Computed values

| formula | symmetry | functional | result |
|---|---|---|---|
| RaHf4S8 | R3m | DFT-r2SCAN | magnetic moment 0.00 μB per formula unit |
| CdSb2Se2S2 | Pnma, No. 62 | r²SCAN+D4 | magnetic moment 0.00 μB/formula unit |